Q: What does r²SCAN give for Sc2WO6 (space group P321)?
A: The cell volume V is 315.6 Å³, the number of atoms in the cell is 27 and the volume per atom is 11.69 Å³.